[DFT-LDA] tantalum(IV) fluoride [I4/mmm, tetragonal], biaxial ε∥ = -1%, (001) plane: lowest optical phonon at the zone centre (negative if imaginary) = 117.6 cm⁻¹
[r²SCAN] W2RhCo [I4/mmm], V substituting for W, 1 in 16: lattice constant a = 3.789 Å, lattice constant c = 7.640 Å, mean distance from the doped site to its 12 nearest neighbours = 2.670 Å, change in volume per atom = -0.582 %
[r2SCAN+rVV10] Im-3m W(110) on Pmc21 AlGaN2(010) [wurtzite (10-10)], fit 2: shortest distance across = 2.05 Å, interface dipole = 0.669 eV
[r2SCAN+rVV10] 1T-TaTe2 [P-3m1]: nearest neighbours (Ta–Te) = 2.79 Å
[r²SCAN] Y3Ir2CuAl3 [P-62m] (remark: metallic, and in good metals electrons carry most of the heat): electronic thermal conductivity by Wiedemann Franz at 300 K = 18 W/(m K), bulk over shear modulus = 2.43, longitudinal sound speed = 4.78 km/s, transverse sound speed = 2.46 km/s, mean sound speed = 2.76 km/s, Debye temperature = 309 K, minimum lattice thermal conductivity = 0.76 W/(m K)
[r2SCAN+U] Ba2MnNbO6 [I4/mmm, tetragonal]: net moment = 0.00 μB/atom
[r²SCAN] Fe2Pt3Ag [P4/mmm]: shear modulus = 61.2 GPa, Young's modulus = 166 GPa, Poisson ratio = 0.36, density = 15.2 g/cm³, hydrostatic bulk modulus = 191 GPa, universal anisotropy index = 0.62
[r²SCAN] indium orthotantalate [Pnc2, orthorhombic]: mean on site force constant (In) = 261 N/m, mean on site force constant (Ta) = 532 N/m, mean on site force constant (O) = 229 N/m
[r2SCAN with spin–orbit coupling] Mg10PtBi4 [I4/m, tetragonal]: valence spin splitting = 0.00 meV, valence spin splitting coefficient α = 0.00 eV Å, conduction spin splitting = 0.00 meV, conduction spin splitting coefficient α = 0.00 eV Å
[GGA-PBEsol] ZrTi2W [P4/mmm, tetragonal]: lowest optical phonon at the zone centre (negative if imaginary) = 89.59 cm⁻¹
[r2SCAN with independent particles and HSE06's gap, at long wavelengths] wollastonite-type calcium metagermanate, gap: HSE06, wavelength: 589, thickness: 500: long-wave refractive index by independent particles = 1.69, long-wave birefringence by independent particles = 0.043
[r²SCAN] La2O2S [P63/mmc]: elastic constant (C11) = 166 GPa, elastic constant (C12) = 80.7 GPa, elastic constant (C13) = 65.8 GPa, elastic constant (C33) = 178 GPa, elastic constant (C44) = 50.9 GPa
[r2SCAN+rVV10] GaAlSb2 [P-4m2]: density = 4.90 g/cm³, energy above competing phases = 4 meV/atom, cohesive energy = 3.31 eV/atom
[r²SCAN] V3CrIr6 [P2_1/m, monoclinic]: states at the Fermi level = 0.65 per eV per atom
[GGA-PBEsol] ScTiW4 [F-43m], on the lattice of ScTiFe4: lowest optical phonon at the zone centre (negative if imaginary) = 110.6 cm⁻¹
[r2SCAN+rVV10] ordered YSb0.8As0.2 [I4/mmm, tetragonal]: resistivity times mean free path along worst axis = 89.6 ×10⁻¹⁶ Ω m²
[LAK] ordered Sn0.3Ge0.1Si0.6 [Cm, monoclinic], neutral V_{Si} (site 4 of 6), pure-element reservoirs, 30-atom supercell (remark: doubtful: it includes the strain energy of another functional's geometry): defect formation energy = 1.75 eV
[r²SCAN] magnesium germanium diphosphide [P-4m2, tetragonal], temperature: 600 K: cubic forces at classical thermal displacements percent of harmonic = 24, four phonon percent of heat carrying phonons scattering = 15, tunnelling percent of conductivity = 1
[r²SCAN] MgV5O12 [C2, monoclinic], uniaxial strain ∥ [100]: -2%: largest spin moment on one atom = 1.723 μB, energy relative to the unstrained cell = 1.581 meV/atom, uniaxial stress, positive in tension = -1.913 GPa
[r²SCAN] RhIr2Sn4 [R-3m, rhombohedral], Ir-193 Mossbauer data: isomer shift against Ir metal (Ir) = 0.06 mm/s
[r2SCAN+rVV10] fcc Ag(100)/cubic BaSe(100) (remark: this method failed a lab check: work of separation): work of separation = 0.742 J/m²
[HSE] KPtO6I [P312, trigonal], biaxial ε∥ = -0.75%, (11-20) plane: calculated smallest direct gap = 3.917 eV
[r2SCAN with HSE06 band edges] t-zirconium(IV) oxide, Ti_{i}, growth conditions giving the lowest defect formation energy (remark: further charges may be stable): formation energy with Fermi level at valence band top (charge +4) = -12.45 eV, formation energy with Fermi level at valence band top (charge +3) = -8.96 eV, formation energy with Fermi level at valence band top (charge +2) = -5.64 eV
[GGA-PBEsol] CsFe2Se3 [Cmcm]: volume = 24.4 Å³/atom